First-principles data

Q: What does MS-PBEl give for AlMn6Ni (space group Pm-3, no. 200) (remark: another spin order may be lower)?
A: The total spin moment is 22.38 μB per formula unit.

Task: estimate the PBE+U result for F6Mn3O6P4 (space group I-43m, no. 217) (remark: another spin order may be lower).
Answer: total spin moment 5.00 μB per formula unit